* Ba3Zr2VO9 in C2/m, at 300 K: r²SCAN+U lattice thermal conductivity κL of an individual 100 nm crystallite along the a axis 4.3 W m-1 K-1, grain-interior phonon thermal conductivity parallel to b at 100 nm grain size 3.7 W m-1 K-1, c-axis κph within one 100 nm crystallite 3.8 W m-1 K-1
* ScInAl2N4 in P2/m, at p = 4 GPa: MS2 volume per atom 9.9 Å³/atom
* Pt (001) deposited on rock salt-type BaO (001): r²SCAN+rVV10 with HSE06 band edges electron injection barrier 1.43 eV
* InSiTe2S in C2, at p = 0.5 GPa: PET-OMat-S+D3(BJ) (machine-learned potential) softest optical mode frequency at q = 0 (negative if unstable) 30.57 1/cm
* InSbS in C2/m: r²SCAN with spin–orbit coupling (remark: The undoped crystal's own electrons and holes change the coefficient by 10 μV/K or more up to 10¹⁸ per cm³ at 900 K, and the second set's often at heavier doping and lower temperature too. Those values hang on the gap, and on giving electrons and holes the same relaxation time. r2SCAN usually makes a gap too narrow. HSE06 gives these bands a gap of 1.34 eV) undoped Seebeck coefficient at 600 K in the density-of-states scattering model -852 uV/K, undoped Seebeck coefficient at 900 K in the density-of-states scattering model -566 uV/K
* YTaO2(TeO3)2 in Cmce: r2SCAN meta-GGA first-order pressure coefficient of the electronic gap 34.0 meV/GPa, calculated volumetric deformation potential of the energy gap -2.57 eV, bulk modulus 75.6 GPa
* NaCuSc2Se4 in Cmcm: r²SCAN shifted to the HSE06 gap calculated absorption onset energy minus bandgap 0.52 eV, direct absorption onset at α = 10 μm⁻¹ 2.66 eV, linear absorption coefficient (direct transitions, 589 nm) 2.7 per μm, maximum theoretical PV efficiency for a 0.5-micrometer-thick absorber (direct absorption only) 20.1 %
* MoCoGa in I4mm: r2SCAN meta-GGA Bader partial charge averaged over Mo sites 0.37 e, Bader partial charge averaged over Co sites -0.38 e, Bader partial charge averaged over Ga sites 0.01 e
* SrO2 in C2/c: GLLB-SC (remark: doubtful: the differences between the cells may be largely numerical noise or rounding) electron band mass 1.35 m_0
* AsPO4 in Pnma, hole carriers: r²SCAN with spin–orbit coupling Seebeck coefficient α for a doping density of 1e+18/cm³ at 900 K 869 uV/K, Seebeck coefficient α for a doping density of 1e+19/cm³ at 900 K 671 uV/K, Seebeck coefficient α for a doping density of 1e+20/cm³ at 900 K 472 uV/K, Seebeck coefficient α for a doping density of 1e+21/cm³ at 900 K 275 uV/K
* cuprite cuprous oxide, Mg–Zn defect pair (Mg_Cu–Zn_Cu): HSE06 hybrid DFT (remark: shallow levels aren't counted) highest stable q 2 e
* Mg2GeO4 in Fd-3m, holes: HSE06 with spin–orbit coupling highest power factor normalised by the relaxation time at 300 K 30 ×10¹⁰ W/(m K² s), highest power factor normalised by the relaxation time at 600 K 58 ×10¹⁰ W/(m K² s), highest power factor normalised by the relaxation time at 900 K 72 ×10¹⁰ W/(m K² s)